Calculated properties

HfSnSi2O7 (space group C2), Hf vacancy by HSE → (−2/−4) thermodynamic transition level above the valence band edge 2.04 eV, (−2/−4) thermodynamic transition level below the conduction band edge 2.12 eV
Ba2ScSbO6 (space group Fm-3m), O vacancy by HSE (remark: further charges may be stable) → (+2/0) thermodynamic transition level above the valence band edge 2.42 eV, (+2/0) thermodynamic transition level below the conduction band edge 2.93 eV
Ag2 Ge1 Hg1 S2 Te2 (space group C2, No. 5), missing tellurium atom by r²SCAN+rVV10 with HSE06 band edges → (+2/0) thermodynamic transition level above the valence band edge 0.28 eV, (+2/0) thermodynamic transition level below the conduction band edge 0.58 eV
CdS (space group P63mc), interstitial S by r²SCAN+rVV10 with HSE06 band edges → (+2/+1) thermodynamic transition level above the valence band edge 0.27 eV, (+2/+1) thermodynamic transition level below the conduction band edge 1.90 eV, (+1/0) thermodynamic transition level above the valence band edge 0.60 eV, (+1/0) thermodynamic transition level below the conduction band edge 1.57 eV
F6 Pd1 Zn1 (space group R$\bar{3}$, No. 148), oxygen on the fluorine site by HSE → (+1/0) thermodynamic transition level above the valence band edge 0.57 eV, (+1/0) thermodynamic transition level below the conduction band edge 3.30 eV
zircon-type scandium arsenate, chlorine on the oxygen site by r²SCAN with HSE06 band edges → (+1/−1) thermodynamic transition level above the valence band edge 3.43 eV, (+1/−1) thermodynamic transition level below the conduction band edge 2.58 eV
Ba2 Bi2 Zn1 (space group Ibam, No. 72), missing barium atom by r²SCAN+rVV10 with HSE06 band edges → (0/−1) thermodynamic transition level above the valence band edge 0.01 eV, (0/−1) thermodynamic transition level below the conduction band edge 0.54 eV, (−1/−2) thermodynamic transition level above the valence band edge 0.04 eV, (−1/−2) thermodynamic transition level below the conduction band edge 0.51 eV
B1 Na2 O3 Rb1 (space group Pmmn, No. 59), missing boron atom by HSE → (−2/−3) thermodynamic transition level above the valence band edge 4.04 eV, (−2/−3) thermodynamic transition level below the conduction band edge 0.81 eV
Ga3 In1 Se4 (space group P6$_3$mc, No. 186), missing gallium atom, site 2a at 0 0 0.08 by HSE → (0/−1) thermodynamic transition level above the valence band edge 0.06 eV, (0/−1) thermodynamic transition level below the conduction band edge 1.49 eV
K3 Na2 P3 Sn1 (space group Cmce, No. 64), sodium-on-tin antisite defect by HSE → (+2/+1) thermodynamic transition level above the valence band edge 0.45 eV, (+2/+1) thermodynamic transition level below the conduction band edge 1.38 eV, (+1/−1) thermodynamic transition level above the valence band edge 0.62 eV, (+1/−1) thermodynamic transition level below the conduction band edge 1.21 eV, (−1/−2) thermodynamic transition level above the valence band edge 1.16 eV, (−1/−2) thermodynamic transition level below the conduction band edge 0.67 eV
silicon, germanium–carbon defect pair (Ge$_\text{Si}$–C$_\text{i}$) by r²SCAN → (+1/0) thermodynamic transition level above the valence band edge 0.13 eV, (0/−1) thermodynamic transition level above the valence band edge 0.71 eV
Ag1 S3 Ta1 (space group Cmcm, No. 63), titanium on the tantalum site by r²SCAN with HSE06 band edges → (0/−1) thermodynamic transition level above the valence band edge 0.02 eV, (0/−1) thermodynamic transition level below the conduction band edge 0.36 eV
orthorhombic zirconium tungsten phosphate, missing tungsten atom by r²SCAN with HSE06 band edges → (−1/−2) thermodynamic transition level above the valence band edge 3.58 eV, (−1/−2) thermodynamic transition level below the conduction band edge 1.69 eV, (−2/−3) thermodynamic transition level above the valence band edge 4.19 eV, (−2/−3) thermodynamic transition level below the conduction band edge 1.09 eV
Ca2 O6 Pt1 Sn1 (space group P2$_1$/c, No. 14), interstitial hydrogen atom by r²SCAN with HSE06 band edges → (+1/0) thermodynamic transition level above the valence band edge 2.02 eV, (+1/0) thermodynamic transition level below the conduction band edge 0.74 eV
magnesium oxide, scandium–vacancy defect pair (Sc$_\text{Mg}$–v$_\text{O}$) by r²SCAN → (+3/+2) thermodynamic transition level above the valence band edge 1.11 eV, (+2/+1) thermodynamic transition level above the valence band edge 2.46 eV, (+1/0) thermodynamic transition level above the valence band edge 4.92 eV
Sr2BN2F (space group Pnma), N on B's site by HSE (remark: further charges may be stable) → (+2/0) thermodynamic transition level above the valence band edge 1.31 eV, (+2/0) thermodynamic transition level below the conduction band edge 2.43 eV, (0/−1) thermodynamic transition level above the valence band edge 3.26 eV, (0/−1) thermodynamic transition level below the conduction band edge 0.48 eV
LaMg2NbN4 (space group Pmn21), Ca on La's site by HSE (remark: further charges may be stable) → (0/−1) thermodynamic transition level above the valence band edge 0.32 eV, (0/−1) thermodynamic transition level below the conduction band edge 3.18 eV
Cd2 P4 Si1 Sn1 (space group I$\bar{4}$, No. 82), missing cadmium atom, site 2c at 0 0.5 0.25 by r²SCAN with HSE06 band edges → (−1/−2) thermodynamic transition level above the valence band edge 0.69 eV, (−1/−2) thermodynamic transition level below the conduction band edge 1.26 eV
K$_4$(H$_2$P$_2$O$_7$)$_2$·H$_2$O (space group C2/c, No. 15), hydrogen self-interstitial by HSE → (+1/−1) thermodynamic transition level above the valence band edge 4.28 eV, (+1/−1) thermodynamic transition level below the conduction band edge 2.83 eV
B3 Ba1 Cs1 O6 (space group P321, No. 150), missing boron atom, site 6g at 0.2 0.58 0.71 by r²SCAN with HSE06 band edges → (−2/−3) thermodynamic transition level above the valence band edge 4.44 eV, (−2/−3) thermodynamic transition level below the conduction band edge 1.23 eV
GaAl3N4 (space group Pm), Si on Ga's site by r²SCAN with HSE06 band edges → (+1/0) thermodynamic transition level above the valence band edge 4.88 eV, (+1/0) thermodynamic transition level below the conduction band edge 0.05 eV
ordered inverse spinel zinc orthotitanate, zinc-on-titanium antisite defect by DD-RSH-CAM (remark: further charges may be stable) → (+1/−1) thermodynamic transition level above the valence band edge 1.59 eV, (+1/−1) thermodynamic transition level below the conduction band edge 4.03 eV, (−1/−2) thermodynamic transition level above the valence band edge 1.66 eV, (−1/−2) thermodynamic transition level below the conduction band edge 3.96 eV
Al1 Ga2 Sb3 (space group I$\bar{4}$m2, No. 119), oxygen on the antimony site, site 4f at 0 0.5 0.58 by r²SCAN+rVV10 with HSE06 band edges → (−2/−3) thermodynamic transition level above the valence band edge 1.07 eV, (−2/−3) thermodynamic transition level below the conduction band edge 0.11 eV
Al4 Ba6 O15 Sc2 (space group P2/c, No. 13), nitrogen on the oxygen site, site 2e at 0 0.72 0.25 by HSE → (0/−1) thermodynamic transition level above the valence band edge 2.19 eV, (0/−1) thermodynamic transition level below the conduction band edge 3.19 eV
half-Heusler ScNiBi, carbon on the bismuth site by r²SCAN with HSE06 band edges → (0/−1) thermodynamic transition level above the valence band edge 0.01 eV, (0/−1) thermodynamic transition level below the conduction band edge 0.25 eV
zinc-blende CdTe (space group F-43m), Te on Cd's site by DD-RSH-CAM (remark: further charges may be stable) → (+2/+1) thermodynamic transition level above the valence band edge 0.40 eV, (+2/+1) thermodynamic transition level below the conduction band edge 1.57 eV, (+1/0) thermodynamic transition level above the valence band edge 0.68 eV, (+1/0) thermodynamic transition level below the conduction band edge 1.29 eV, (0/−2) thermodynamic transition level above the valence band edge 1.62 eV, (0/−2) thermodynamic transition level below the conduction band edge 0.35 eV
cesium hexachlorogermanate (space group Fm$\bar{3}$m, No. 225), germanium self-interstitial by r²SCAN+rVV10 with HSE06 band edges (remark: further charges may be stable) → (+4/+2) thermodynamic transition level above the valence band edge 1.83 eV, (+4/+2) thermodynamic transition level below the conduction band edge 1.64 eV, (+2/0) thermodynamic transition level above the valence band edge 2.59 eV, (+2/0) thermodynamic transition level below the conduction band edge 0.88 eV
disilicon dinitride oxide (space group Cmc2$_1$, No. 36), nitrogen–silicon divacancy (v$_\text{N}$–v$_\text{Si}$) by r²SCAN (remark: v_N–v_Si(-2) can rearrange into a lower defect; v_N–v_Si(-3) can rearrange into a lower defect; v_N–v_Si(-3) may not be converged; v_N–v_Si can rearrange into a lower defect) → (−2/−3) thermodynamic transition level above the valence band edge 2.98 eV
skippenite (Bi$_2$TeSe$_2$), selenium-on-tellurium antisite defect by r²SCAN+rVV10 with HSE06 band edges (remark: Its formation energy is below zero at every Fermi level, so either the crystal takes up this defect in bulk, or a competing phase that would limit it isn't listed) → (+2/0) thermodynamic transition level above the valence band edge 0.06 eV, (+2/0) thermodynamic transition level below the conduction band edge 1.13 eV
rutile tin dioxide, aluminum–zinc defect pair (Al$_\text{Sn}$–Zn$_\text{Sn}$) by HSE (remark: the host may rearrange around Al_Sn–Zn_Sn(-1)) → (−1/−2) thermodynamic transition level above the valence band edge 1.71 eV, (−1/−2) thermodynamic transition level below the conduction band edge 1.13 eV
Ag1 Ba1 F1 Te1 (space group P4/nmm, No. 129), missing fluorine atom by DD-RSH-CAM → (+1/0) thermodynamic transition level above the valence band edge 1.88 eV, (+1/0) thermodynamic transition level below the conduction band edge 1.23 eV, (0/−1) thermodynamic transition level above the valence band edge 3.05 eV, (0/−1) thermodynamic transition level below the conduction band edge 0.06 eV
orthorhombic germanium monosulfide, germanium self-interstitial by HSE (remark: further charges may be stable) → (+4/+2) thermodynamic transition level above the valence band edge 0.06 eV, (+4/+2) thermodynamic transition level below the conduction band edge 1.63 eV, (+2/0) thermodynamic transition level above the valence band edge 0.74 eV, (+2/0) thermodynamic transition level below the conduction band edge 0.95 eV